Computed values

- AgAuSiTe₄Zn in I4̄, No. 82: HSE06+D3 formation enthalpy -0.16 eV atom⁻¹
- SrCuZnF7 in P21/c: HSE06 hybrid DFT formation enthalpy -2.59 eV atom⁻¹
- Cd3Hg2S4Se in I-4m2: GGA-PBEsol formation enthalpy -0.44 eV atom⁻¹
- HfN₂Sc₂ in R3̄m, No. 166: r2SCAN meta-GGA formation enthalpy -1.68 eV atom⁻¹
- ScIrCoSi in F-43m: GGA-PBEsol formation enthalpy -0.73 eV atom⁻¹
- CsLiPuSe3 in Cmcm: r2SCAN+rVV10 formation enthalpy -1.61 eV atom⁻¹
- MnSe₄Ti in C2/m, No. 12: PET-OMat-S (machine-learned potential) (remark: doubtful: it includes the strain energy of another functional's geometry) formation enthalpy -0.78 eV atom⁻¹
- Ba2Y2O4IBr in P4mm: GGA-PBEsol formation enthalpy -2.86 eV atom⁻¹